[r²SCAN] Cr5MnRh6 [Cmmm]: largest spin moment within a sphere = 3.70 μB
[r2SCAN+U+rVV10] triclinic manganese hydrazinium sulfate [P-1, No. 2]: largest spin moment within a sphere = 4.27 μB
[r2SCAN+U] monoclinic manganese tin fluoride Mn2SnF6 [C2/m, No. 12]: largest spin moment within a sphere = 4.21 μB
[r²SCAN] orthorhombic zirconium cobalt silicide Zr3CoSi2 [Pnma, No. 62]: largest spin moment within a sphere = 0.63 μB, mean spin splitting in the top 1 eV of filled states = 0.023 eV, mean spin splitting in the bottom 1 eV of empty states = 0.026 eV, best other order less best altermagnet = 2.3 meV per magnetic atom
[r2SCAN+U] layered double perovskite La2CuSnO6: largest spin moment within a sphere = 0.63 μB, mean spin splitting in the top 1 eV of filled states = 0.011 eV, mean spin splitting in the bottom 1 eV of empty states = 0.004 eV, best other order less best altermagnet = 0.0 meV per magnetic atom
[r²SCAN] VCrGeC [P-3m1]: largest spin moment within a sphere = 2.01 μB
[r2SCAN+rVV10] rhombohedral cesium bismuth uranium selenide Cs3Bi3USe8 [R-3m, No. 166]: largest spin moment within a sphere = 2.01 μB
[r2SCAN+U+rVV10] trigonal tantalum vanadium bromide TaVBr6 [P-31m, No. 162]: largest spin moment within a sphere = 2.40 μB
[r²SCAN] monoclinic Y4Fe2Ga5 intermetallic [P2/m, No. 10]: largest spin moment within a sphere = 2.45 μB
[r²SCAN] tetragonal gadolinium copper arsenide GdCuAs2 [P4/nmm, No. 129]: largest spin moment within a sphere = 7.04 μB
[r²SCAN] tetragonal Sc5ZnIn4 intermetallic [P4/mmm, No. 123]: largest spin moment within a sphere = 0.37 μB
[r²SCAN] CmTaO4 [P2/c]: largest spin moment within a sphere = 6.43 μB